First-principles data

Sc2Ba3O5S (P4/mmm) by r2SCAN → rms atomic displacement of barium per Cartesian direction at 0 K 0.038 angstrom, rms atomic displacement of scandium per Cartesian direction at 0 K 0.040 angstrom, rms atomic displacement of oxygen per Cartesian direction at 0 K 0.062 angstrom, rms atomic displacement of sulfur per Cartesian direction at 0 K 0.063 angstrom
sulvanite-type NbCu3S4, point defect F(S) by r²SCAN with HSE06 band edges → zero-phonon line for hole capture in charge state 0 1.75 eV, relaxation energy for hole capture in charge state 0 0.30 eV, average phonon energy ⟨ħω⟩ for hole trapping at a defect of charge 0 29 meV, HR factor S, lower limit (h⁺ capture, charge state 0) 10.4, classical NMP hole-capture barrier (initial charge state 0) 1.75 eV, emission peak energy for radiative hole capture in charge state 0 1.45 eV
HfSrO3 (Cmcm) by r2SCAN → volume 13.7 Å³ per atom
BaB2C2 (P4/mbm) by r2SCAN → per-atom electron population of the occupied Ba(5p) states 5.9, barium 5p band centre (filled states only, Fermi level at zero) -12.78 eV, per-atom electron population of the occupied B(2p) states 2.3, per-atom electron population of the occupied C(2p) states 3.6, carbon 2p band centre (filled states only, Fermi level at zero) -3.18 eV
Au7Sr2Sb (P-4m2) by r2SCAN → Fermi-level density of states g(EF) in the presence of SOC 0.30 per eV per atom
VHfO4F (C2/m), hole transport by HSE06 + SOC (remark: The holes are so heavy that they may hop rather than move in bands, which the calculation assumes) → thermopower at 900 K for a doping level of 1e+18 cm⁻³ 817 μV K⁻¹, thermopower at 900 K for a doping level of 1e+19 cm⁻³ 619 μV K⁻¹, thermopower at 900 K for a doping level of 1e+20 cm⁻³ 420 μV K⁻¹, thermopower at 900 K for a doping level of 1e+21 cm⁻³ 217 μV K⁻¹
LaNi2Ga2 (Fddd) by r2SCAN → intensity reflection coefficient at 450 nm 46 %, intensity reflection coefficient at 550 nm 48 %, intensity reflection coefficient at 633 nm 52 %, intensity reflection coefficient at 650 nm 53 %
Nb5Ge3(101) with a Zr(0001) overlayer, fit 3 by r²SCAN+rVV10 → interface separation energy 3.66 J/m², shortest interfacial contact distance 2.60 angstrom, Φ(Zr) − Φ(Nb5Ge3) 0.223 eV
C14H12CdO8S (P2/c) by r²SCAN+rVV10 → EFG Vzz (Cd) 10.6 ×10²¹ V/m², Cd-site field-gradient asymmetry parameter 0.06, EFG Vzz (S) 0.79 ×10²¹ V/m², S-site field-gradient asymmetry parameter 0.83, size of the S NMR quadrupolar coupling CQ 1.32 MHz, highest zero-field quadrupole resonance frequency of the S nuclei 0.731 MHz
C5H14Cl2N2O3Pt (P-1) by r²SCAN + SOC → spin-orbit-induced spin splitting in the valence band 0.00 meV, valence-band spin-splitting coefficient α 0.00 eV Å, CB spin splitting 0.00 meV, linear spin-splitting coefficient of the conduction band 0.00 eV Å
Al6Si5 (R-3c), -2.4% biaxial strain in the (0001) plane by MACE-MPA-0 (machine-learned potential) (remark: without LO-TO splitting) → ω_max(Γ) 389 cm-1
GeTeSe (Pmm2) by r²SCAN+rVV10 → ε″ (interband, 3 eV) 7.0, ε″ (interband, 5 eV) 9.1
LaVN3 (P1) by r2SCAN → stiffness matrix element C24 42.8 GPa, stiffness matrix element C25 4.4 GPa, stiffness matrix element C26 18.4 GPa, stiffness matrix element C34 32.3 GPa, stiffness matrix element C35 35.4 GPa, stiffness matrix element C36 -8.8 GPa
Ba2InPuO6 (I4/m) by r²SCAN+U → volume 15.6 Å³ per atom
C9H12BrN3O4S (P-1) by r²SCAN+rVV10 → convex hull distance ΔE_hull 321 meV atom⁻¹, cohesive energy (E_coh) 4.52 eV atom⁻¹, density 1.91 g cm⁻³
Mg4CaSrO6 (C2/m), +1.5% biaxial strain parallel to (001), zero out-of-plane strain by r2SCAN → total energy per atom referenced to zero strain 4.923 meV atom⁻¹, mean biaxial stress (tension positive) 4.657 GPa